First-principles data

Task: estimate the DFT-r2SCAN result for Au₄Mg₂YGd (P4/mmm).
Answer: bulk modulus K 90 GPa

Q: What does DFT-r2SCAN give for defect chalcopyrite Ga₂ZnS₄ (I4̄) (-1% uniaxial strain along [100])?
A: The average electron effective mass is 0.25 mₑ.

Q: What does DFT-HSE06 give for ZrCu₂CaS₄ (Pc) (+3.6% biaxial strain in the (100) plane)?
A: The calculated energy band gap is 1.49 eV.

Task: estimate the DFT-r2SCAN result for PbAg₄SI₄ (P6₃mc).
Answer: D_calc 5.77 g/cm3, decomposition energy (negative if stable) 33 meV/atom and cohesive energy (E_coh) 2.58 eV per atom